Calculated properties

Calculations on La2SiO4(CN2) (P-1) with r²SCAN yield a single-crystal elastic constant C45 of 3.7 GPa, a single-crystal elastic constant C46 of 3.9 GPa and a single-crystal elastic constant C56 of 7.9 GPa.
Calculations on monoclinic BaK4Ge3O9 (No. 5) with r²SCAN yield a single-crystal elastic constant C44 of 23.3 GPa, a single-crystal elastic constant C55 of 28.3 GPa, a single-crystal elastic constant C66 of 23.6 GPa, a single-crystal elastic constant C15 of -3.5 GPa, a single-crystal elastic constant C25 of 4.2 GPa and a single-crystal elastic constant C35 of -5.4 GPa.
With r²SCAN, we obtain for Nb6GaSn (Amm2) a single-crystal elastic constant C44 of 76.3 GPa, a single-crystal elastic constant C55 of 40.9 GPa and a single-crystal elastic constant C66 of 85.4 GPa.
With r2SCAN+U, we obtain for double perovskite WFeLaNaO6 a single-crystal elastic constant C44 of 45.3 GPa, a single-crystal elastic constant C55 of 50.9 GPa, a single-crystal elastic constant C66 of 61.6 GPa, a single-crystal elastic constant C15 of 14.3 GPa, a single-crystal elastic constant C25 of -0.8 GPa and a single-crystal elastic constant C35 of 7.0 GPa.